First-principles data

Crystal  Symmetry  Functional  Remark  Formation energy per atom [eV per atom]
AuNa5Cl4  C2/m  PET-OMAD-S+D3(BJ) (machine-learned potential)  -  -1.5
ScSmAs2  R-3m  r²SCAN  -  -1.6
RhSn2  Fm-3m  RPA@r²SCAN  -  -0.4
VPt3S8  C2/m  SevenNet-0 (machine-learned potential)  doubtful: it includes the strain energy of another functional's geometry  -0.4